DFT results

Formula & Space group & System & Theory & Remark & Result \\
\hline
Cs$_{2}$Rb$_{3}$Br$_{3}$F$_{2}$ & I4/mmm & - & r²SCAN+rVV10 & - & hole eff. mass (ab plane) 4.2 mₑ; c-axis hole mass m$_{h}$,c 48 mₑ \\
chalcopyrite GaAlP$_{2}$ & - & 300 K & DFT (r2SCAN) & - & κ$_{ph}$ 46 W/(m·K); isotopically pure lattice thermal conductivity 47 W/(m·K); κ$_{lat}$ (grain size 100 nm) 12 W/(m·K); lattice component of thermal diffusivity 27 mm²/s; isochoric heat capacity Cv 1.72 MJ/(m³ K); C$_{v}$-weighted anharmonic phonon linewidth as % of frequency 0.46 \\
Nb-Co-Ni-Cu compound NbCoNiCu & Pmmm & - & DFT (r2SCAN) & - & B$_{0}$ 213 GPa \\
ThPSe & P4/nmm & - & DFT (r2SCAN) & - & G-modulus 44.3 GPa; elastic modulus (E) 115 GPa; Poisson ratio 0.30; crystallographic density D$_{x}$ 8.07 g/cm^3; bulk modulus of elasticity 94.0 GPa; universal anisotropy index (5G_V/G$_{R}$ + K$_{V}$/K$_{R}$ − 6) 0.08 \\
Sc-Zr-Zn compound ScZrZn$_{2}$ & P4/mmm & - & BLYP & - & ΔE$_{f}$ -0.33 eV/atom \\
Sr-Pt-Ga-Al compound SrPt$_{2}$GaAl & I-4m2 & - & hybrid DFT (HSE06) & - & wavenumber of the lowest-lying optical phonon at the Brillouin zone centre (negative if imaginary) 94.23 cm^-1 \\
Pd5Ge2 & C2/c & - & DFT (r2SCAN) & - & elastic constant C$_{44}$ 23.3 GPa; elastic constant C$_{55}$ 27.4 GPa; elastic constant C$_{66}$ 41.0 GPa; elastic constant C$_{15}$ 26.8 GPa; elastic constant C$_{25}$ 20.8 GPa; elastic constant C$_{35}$ -5.8 GPa \\
Hf3Nb2O10 & R-3m & - & PBEsol+DMFT & - & maximum dynamically screened moment of a d shell in the paramagnetic state 0.925 Bohr magnetons; maximum instantaneous local moment of a d shell 1.477 Bohr magnetons \\
melt-quenched amorphous 37.4La$_{2}$O$_{3}$–47.3HfO$_{2}$–15.3Al$_{2}$O$_{3}$ (mol%) & - & - & r²SCAN+rVV10 & a learned potential made the glass; this method failed its lab check; its conductivities tend to be low & κ$_{AF}$(300 K) 0.743 W/(m·K); thermal diffusivity at 300 K 0.331 mm²/s \\
Ca-Mg-Al compound Ca$_{4}$Mg$_{3}$Al & P4/mmm & - & DFT (r2SCAN) & metallic, and in good metals electrons carry most of the heat & B/G 1.59; longitudinal acoustic velocity 5.44 km s⁻¹; v$_{t}$ 3.18 km s⁻¹; average sound speed v$_{avg}$ 3.53 km s⁻¹; Debye temperature T$_{D}$ 339 K; κ$_{min}$ 0.68 W/(m·K) \\
yttrium iron chloride (Y$_{7}$FeCl$_{12}$) & R-3 & - & r²SCAN+rVV10 & - & B$_{0}$ 21 GPa \\
In-Ga-Sn compound InGa$_{2}$Sn & P4/nmm & (100)-oriented surface, 4.9 Å thick film & TM & doubtful: it includes the strain energy of another functional's geometry & γ$_{surf}$ 0.58 J/m2 \\
zirconium copper silicide (ZrCuSi) & I4/mmm & - & DFT (r2SCAN) & - & B$_{0}$ 151 GPa \\
Mg$_{2}$ZnTeO$_{6}$ & R3 & - & DFT (r2SCAN) & - & elastic constant C$_{15}$ 6.5 GPa \\
CoNiRh & I4mm & - & DFT (r2SCAN) & - & ΔE$_{f}$ 0.03 eV/atom \\
lanthanum copper tin germanide (La$_{2}$Cu$_{3}$SnGe$_{4}$) & P-4m2 & - & DFT (r2SCAN) & - & shortest Cu–Ge bond length 2.39 Å; shortest Sn–Ge bond length 2.69 Å; shortest La–Ge bond length 3.24 Å \\
Cmcm CaPtO3(110) on F-43m VFeSb(110) & - & - & r²SCAN+rVV10 with HSE06 band edges & - & valence band offset of CaPtO$_{3}$ with respect to VFeSb -0.447 eV; conduction band offset of CaPtO$_{3}$ with respect to VFeSb 1.22 eV \\
CaIn5 & Cmmm & - & DFT (r2SCAN) & - & bare plasma frequency ω$_{pl}$ 6.18 eV; √⟨v_F²⟩ 9.85 ×10⁵ m/s; bulk resistivity × electron mean free path 13.6 ×10⁻¹⁶ Ω m²; minimum plasma frequency 5.04 eV; largest intraband plasma frequency 6.77 eV; resistivity–mean free path product along the best axis 12.0 ×10⁻¹⁶ Ω m² \\
rock-salt ytterbium(III) phosphide & - & - & LAK & - & ΔE$_{f}$ -1.39 eV/atom \\
Nb-W-Rh-Al compound Nb$_{2}$WRh$_{3}$Al$_{6}$ & Cmmm & - & DFT (LDA) & doubtful: it includes the strain energy of another functional's geometry & alloy formation enthalpy from the P4/mmm parent compounds NbRhAl$_{2}$ and WRhAl$_{2}$ -4.205 meV per atom \\
Mo on amorphous HfSiO4 & - & - & DFT (r2SCAN) & a learned potential made the glass; this method failed a lab check: effective work function on HfO₂ & EWF 4.038 eV \\
YAl2Ge2 & P-3m1 & - & DFT (r2SCAN) & - & plasma frequency along the a axis 5.7 eV; Drude plasma energy ħω_p in the c direction 1.8 eV \\
V$_{2}$P$_{5}$O$_{16}$(010) surface & P2/c & terminated by 2 O, with 2 O beneath & DFT (r2SCAN) & - & displacement of surface oxygen atoms away from the middle of the slab 0.02 Å \\
Cs3PtH5 & P4/mbm & - & DFT (r2SCAN) & - & m$_{e}$* (∥ ab) 0.98 mₑ; conduction-band effective mass along c 0.69 mₑ \\
radium manganese niobium oxide (Ra$_{3}$MnNb$_{2}$O$_{9}$) & P-3m1 & - & r²SCAN+U & - & theoretical min. direct gap 2.53 eV; theoretical band-gap energy (incl. SOC) 2.43 eV \\
silver zinc aluminum telluride (AgZn$_{2}$AlTe$_{4}$) & I-42m & Zn monovacancy & r²SCAN+rVV10 with HSE06 band edges & - & (-1/0) charge transition level above the VBM 0.11 eV; (-1/0) charge transition level below the CBM 1.97 eV; (-2/-1) charge transition level above the VBM 0.43 eV; (-2/-1) charge transition level below the CBM 1.65 eV \\
lithium samarium sulfide (LiSmS$_{2}$) & R-3m & - & DFT (r2SCAN) & - & electric field gradient V$_{zz}$ at Li 0.027 ×10²¹ V/m²; η$_{Q}$(Li) 0.00; magnitude of the Li quadrupole coupling constant 0.026 MHz; highest Li NQR frequency 0.013 MHz; electric field gradient V$_{zz}$ at S -0.33 ×10²¹ V/m²; η$_{Q}$(S) 0.00 \\
Sc$_{3}$Sb$_{2}$S & Immm & - & PET-OMAD-S (machine-learned potential) & - & wavenumber of the lowest-lying optical phonon at the Brillouin zone centre (negative if imaginary) 56.88 cm^-1 \\
cerium zirconium fluoride (CeZrF$_{7}$) & P2$_{1}$ & - & r²SCAN+U & - & average Bader charge of Ce 2.42 e; average Bader charge of Zr 2.91 e; average Bader charge of F -0.76 e \\
Zr$_{6}$BP$_{2}$ & P-62m & - & DFT (r2SCAN) & - & density of states at the Fermi level 0.22 per eV per atom \\
Ni$_{2}$Si(101)/As$_{2}$S$_{3}$(010) & - & - & r²SCAN+rVV10 & this method failed a lab check: work of separation & work of separation 1.26 J/m2 \\
alpha-Zr$_{2}$N$_{2}$S(11-20) surface & - & 5.4 Å thick film & hybrid DFT (HSE06) & - & γ$_{surf}$ 1.71 J/m2 \\